DFT results

DFT (r2SCAN) run on ScAs/4H-SiC(0001) interface finished: specific interfacial energy = 2.13 J m-2